First-principles data

Task: estimate the Slack's formula on r2SCAN's elastic constants result for BiCuPdSe3 (space group P212121).
Answer: lattice thermal conductivity estimated with the Slack equation at room temperature 0.5 W/mK

Task: estimate the Slack's formula on r2SCAN's elastic constants result for the lithium lanthanum fluoride LiLaF4 (space group I4_1/a, tetragonal).
Answer: lattice thermal conductivity estimated with the Slack equation at room temperature 1.4 W/mK